r2SCAN+U with independent particles and r2SCAN+U's gap run on NiTe2O5 (space group Pnma) finished: constringence = 12.3, variation of the optical absorption onset with polarisation = 0.22 eV, ion-clamped dielectric constant within the independent-particle approximation (IPA) = 4.89, optical absorption coefficient α at 589 nm = 0.00 per μm, theoretical maximum solar cell efficiency for a film 50 nm thick = 1.7 %
r2SCAN with independent particles and HSE06's gap run on LiBiSiO4 (space group Pnma) finished: constringence = 29.0, variation of the optical absorption onset with polarisation = 0.04 eV, ion-clamped dielectric constant within the independent-particle approximation (IPA) = 3.81, theoretical maximum solar cell efficiency for a film 500 nm thick = 0.0 %, optical absorption coefficient α at 589 nm = 0.00 per μm